DFT results

| formula | symmetry | functional | remark | result |
|---|---|---|---|---|
| Gd11Ni4In9 | Cmmm | r²SCAN | - | unit cell volume 1160 Å³; number of formula units Z 2; volume per atom 24.16 Å³ |
| tetragonal LaMnGe₃ | I4mm | r²SCAN | - | conventional cell volume (Z = 2) 201.6 Å³ |
| orthorhombic rubidium copper trichloride | Pnma | r²SCAN | - | cell volume 509.6 Å³; number of formula units Z 4 |
| tetragonal HgCd₂BeTe₄ | P4̄2m | r2SCAN+rVV10 | - | conventional cell volume (8 atoms) 239.6 Å³; volume per atom 29.95 Å³ |
| trigonal Rb₂AlF₆ | P3̄m1 | LDA | - | volume of the conventional unit cell (9 atoms) 125.8 Å³ |
| Ba2La2NaAgS6 | Amm2 | PBE0 | - | cell volume (Z = 2) 645.0 Å³; volume per atom 26.87 Å³ |
| rhombohedral In₂Al₂PSb₃ | R3m | PET-OMat-S (machine-learned potential) | - | volume of the conventional unit cell (hexagonal axes) 735.2 Å³; number of formula units Z 3; volume per atom 30.63 Å³ |
| B2 potassium bromide | - | r2SCAN+rVV10 | - | cell volume (Z = 1) 60.78 Å³ |
| Cd3MgTe2Se2 | Pm | PET-OMAD-S (machine-learned potential) | - | unit cell volume 246.2 Å³; number of formula units Z 1; volume per atom 30.78 Å³ |
| monoclinic Sc₆Cr₂InS₃ | C2/m | GGA-PBEsol | not the ground state | cell volume (Z = 2) 462.8 Å³ |
| orthorhombic CH₃Cl | Cmc2₁ | r2SCAN+D3(BJ) | - | unit-cell volume (Z = 4) 228.4 Å³ |
| tetragonal Cu₄FeS₄ | I4̄2m | r²SCAN | - | unit cell volume 299.5 Å³; number of atoms in the cell 18 |
| orthorhombic BaCdF₄ | Cmc2₁ | r2SCAN+rVV10 | - | conventional cell volume 397.2 Å³; number of formula units Z 4 |
| Sc6SiS5 | C2/m | r²SCAN | - | unit-cell volume (Z = 2) 437.0 Å³ |
| Nb4Pd3PtGe4 | Pm | PET-OMat-S (machine-learned potential) | - | unit cell volume 194.4 Å³; number of atoms in the cell 12 |
| Be2P2S6 | P-1 | r2SCAN+rVV10 | - | cell volume 187.0 Å³; number of formula units Z 1 |
| cubic Sc₂AlTl | Fm3̄m | r²SCAN | - | unit cell volume 340.5 Å³; number of atoms in the cell 16; volume per atom 21.28 Å³ |
| Li2PtF6 | P-31m | r²SCAN | - | volume of the conventional unit cell 92.97 Å³; number of formula units Z 1 |
| Mn2Pt2SnSb | R3m | GGA-PBEsol | - | unit cell volume (hexagonal axes, Z = 3) 343.8 Å³; volume per atom 19.10 Å³ |
| rhombohedral zinc trifluoromethanesulfonate | R3̄ | HSE06+D3 | - | volume of the unit cell (hexagonal axes, Z = 3) 668.1 Å³ |
| monoclinic RbMgNbO₄ | P2₁/m | r2SCAN+rVV10 | - | unit cell volume 214.2 Å³; number of formula units Z 2; volume per atom 15.30 Å³ |
| rhombohedral CdIn₄As₄Se | R3m | r²SCAN | - | unit cell volume (hexagonal axes, 30 atoms) 857.7 Å³; volume per atom 28.59 Å³ |
| orthorhombic B₂AlSb₃ | Imm2 | GGA-PBEsol | - | conventional cell volume (12 atoms) 255.8 Å³; volume per atom 21.32 Å³ |
| Sn3Ge3N8 | R3 | PET-OMat-S (machine-learned potential) | - | unit cell volume (hexagonal axes) 570.2 Å³; number of atoms in the cell 42 |
| cubic Nb₆InSn | Pm3̄ | rev-vdW-DF2 | - | unit-cell volume 150.8 Å³; number of formula units Z 1 |
| Cr3Si-type Nb₃Sb | - | LDA | - | cell volume (8 atoms) 139.8 Å³; volume per atom 17.47 Å³ |
| tetragonal LiCuSc₂Se₄ | I4̄2m | GGA-PBEsol | - | unit-cell volume (Z = 2) 392.9 Å³ |
| orthorhombic Zr₄N | Cmce | r²SCAN | - | volume of the conventional unit cell 390.7 Å³; number of atoms in the cell 20 |
| LiBeN | P21/c | r2SCAN+rVV10 | - | cell volume V (Z = 4) 94.32 Å³ |
| CsIBr2 | P63/mmc | GGA-PBEsol | - | unit cell volume 473.0 Å³; number of atoms in the cell 8 |
| triclinic WTiZrSnS₈ | P1̄ | r2SCAN+D3(BJ) | - | unit cell volume 258.0 Å³; number of formula units Z 1 |
| triclinic Sr₅Sb₂PO₁₂ | P1̄ | SevenNet-0 (machine-learned potential) | - | unit cell volume (20 atoms) 276.4 Å³ |